DFT results

## monoclinic MnMgRbCl$_6$ in C2
r2SCAN+rVV10 results
highest spin moment of any atom: 3.753 μ_B

## corundum-type V2O3 in R-3c, -3.6% biaxial strain in the (10-10) plane
HSEsol results
highest spin moment of any atom: 1.617 μ_B
energy relative to the unstrained structure: 27.74 meV/atom
average in-plane stress (σ$_{xx}$ + σ$_{yy}$)/2 (tensile > 0): -12.61 GPa
experiment: unstrained V2O3 (R-3c): ordered moment = 1.2 μB (for V)

## ReTe2Cl12 in P-1
r2SCAN+rVV10 results
highest spin moment of any atom: 2.394 μ_B

## V9O17 in P-1
sX-LDA results
highest spin moment of any atom: 1.878 μ_B

## triclinic Ta$_2$CoMnCa$_4$O$_{12}$ in P$\bar{1}$
hybrid DFT (HSE06) results
highest spin moment of any atom: 2.975 μ_B

## cubic VTl$_2$F$_6$ in Fm$\bar{3}$m, +1.6% [111] uniaxial strain
sX-LDA results
highest spin moment of any atom: 1.036 μ_B

## cubic NiFeSr$_2$O$_6$ in Fm$\bar{3}$m, neutral iron-on-nickel antisite, supercell of 40 atoms
HSEsol results
highest spin moment of any atom: 3.320 μ_B

## brannerite Ti$_2$UO$_6$, (010) face, 7.5-Å-thick slab
DFT (PBEsol) results
highest spin moment of any atom: 1.589 μ_B